Simulation summary

We ran HISS+SOC on PbLaS2F (P4/nmm) and found that its calculated Eg^dir is 1.567 eV and its hole effective mass mh* harmonically averaged over directions is 0.921 m_e.

We ran r2SCAN+U on Ba₄Pu₃MoO₁₂ (#2) and found that its 4d-projected electron count per Mo site in the occupied bands is 3.7, its centre of gravity of the occupied Mo 4d states with respect to the top of the valence band is -3.43 eV, its 2p-projected electron count per O site in the occupied bands is 4.9 and its centre of gravity of the occupied O 2p states with respect to the top of the valence band is -3.17 eV.

We ran EV93 on a substitutional vanadium impurity at the titanium site (next to 3 Al, 12 Mn and 1 Ti) in Ti₃Mn₈Al (#156) (1/9 substitution) and found that its mean density of states in a window of roughly ±0.4 eV centred on EF is 1.150 states/eV per atom.

When SrCuO₂(O₂) (#2) is calculated with r2SCAN meta-GGA, the hull distance is 91 meV/atom, the cohesive energy Ec is 4.14 eV per atom and the crystallographic density Dx is 4.50 g/cm^3.

We ran HSE06 hybrid DFT on AgBi(CO₃)₂ (#15) and found that its high-frequency dielectric constant ε∞ is 3.42, its refraction index is 1.85, its refractive index anisotropy (Δn) is 0.200, its electronic zero-frequency reflectivity R(0) is 0.089 and its electronic part of the polarisability (αel) is 14.0 Å³ per formula unit.

We ran r2SCAN+rVV10 on La8Sb4AsSe3 (R-3m) and found that its imaginary part of the interband dielectric function at 0.5 eV is 3.4, its imaginary part of the interband dielectric function at 0.75 eV is 1.6, its imaginary part of the interband dielectric function at 1 eV is 0.93, its imaginary part of the interband dielectric function at 1.25 eV is 0.75, its imaginary part of the interband dielectric function at 1.5 eV is 2.3 and its imaginary part of the interband dielectric function at 2 eV is 6.3.

We ran r2SCAN+U on RbTl₂Cu₂F₇ (#139) and found that its largest spin magnetic moment in an atom-centered sphere is 0.79 μ_B.

When Pb2CdSSe2 (Imm2) is calculated with SevenNet-l3i5 (machine-learned potential), the lowest zone-center optical phonon frequency (negative if imaginary) is -29.48 cm^-1.